DFT results

Compound  Symmetry  Theory  States at the Fermi level [per eV per atom]
tetragonal AlNi₁₅Co₄  P4/mmm, No. 123  r²SCAN  0.93
tetragonal Ga₃Zn₄NiCa₂  P4̄m2, No. 115  r²SCAN  0.43
tetragonal Mg₄YS₅  I4/mmm, No. 139  r²SCAN  0.15
hexagonal Re₅Pr₁₂C₁₅  P6̄2m, No. 189  r²SCAN  0.21
MgPd4Sn3  I4/mmm  r²SCAN  0.34
tetragonal Zn₉AgNi₂  P4/mmm, No. 123  r²SCAN  0.29
CaNbGe  P4/nmm  r²SCAN  0.53
tetragonal AuPd₆Ge  P4/mmm, No. 123  r²SCAN  0.69
hexagonal Ta₂Hf₃Ge₃  P6₃/mcm, No. 193  r²SCAN  0.51
NbIn  P21/m  r²SCAN  0.34
hexagonal Pd₁₂Sr₂Ge₇  P6̄, No. 174  r²SCAN  0.48
La4RhIrAu2  P2/m  r²SCAN  0.46
ScMgAl  P63/mmc  r²SCAN  0.28
hexagonal Zn₂Sr₂GeSi  P6̄m2, No. 187  r²SCAN  0.16
orthorhombic Sn₄PtRhBa₂  Amm2, No. 38  r²SCAN  0.41
Ir2Si3  P63/mmc  r²SCAN  0.29